Calculations on monoclinic BiIn3Se6 (No. 11) with r2SCAN yield a volume of the conventional unit cell (20 atoms) of 561.5 Å³ and a volume per atom of 28.07 Å³.

Calculations on CrAsS8 (P1) with PBE yield a conventional cell volume of 610.4 Å³, a number of atoms in the cell of 20 and a volume per atom of 30.52 Å³.

With PBE, we obtain for LiCo6Ge2Si2P2 (P6/mmm) a unit cell volume (Z = 1) of 155.2 Å³ and a volume per atom of 11.94 Å³.

Calculations on tetragonal Rb2Cd2SbBi (No. 99) with PET-MAD-S 1.6 (machine-learned potential) yield a volume of the unit cell (6 atoms) of 211.1 Å³ and a volume per atom of 35.18 Å³.

Calculations on MgTe (F-43m) with r2SCAN yield a cell volume of 270.6 Å³ and a number of atoms in the cell of 8.

With vdW-DF-cx, we obtain for monoclinic CaMnIrO4 (No. 10) a volume of the unit cell (7 atoms) of 85.08 Å³ and a volume per atom of 12.15 Å³.

Calculations on orthorhombic PtRhF5 (No. 74) with r2SCAN yield a cell volume V (28 atoms) of 432.3 Å³ and a volume per atom of 15.44 Å³.

With PBEsol, we obtain for monoclinic CsLiCdSe2 (No. 5) (remark: doubtful: it relaxed to a cell whose proportions differ from the given one's by over 8%) a volume of the unit cell (Z = 2) of 275.5 Å³ and a volume per atom of 27.55 Å³.